Computed values

r2SCAN+U predicts that CrWO3 (P21/c) has an electron m* (∥ c) of 1.6 m_0 and an electron effective mass along [010] of 4.4 m_0.

r2SCAN meta-GGA predicts that Pb4ZrSb3O13 (No. 160) has a magnitude of the Sb quadrupole coupling constant of 100 MHz and a highest-frequency Sb NQR line of 29.8 MHz.